Compound  Symmetry  Method  Unit-cell volume (21 atoms) [Å³]  Volume per atom [Å³]
Sc2Au7Zn12  P-3  r²SCAN  347.3  16.54